Calculated properties

* β-Sn (space group I41/amd): r²SCAN unit cell volume 110.3 Å³, number of atoms in the cell 4, volume per atom 27.58 Å³
* ZrV₂N₃ (space group No. 155): r²SCAN volume of the conventional unit cell (hexagonal axes) 348.1 Å³, number of formula units Z 6, volume per atom 9.670 Å³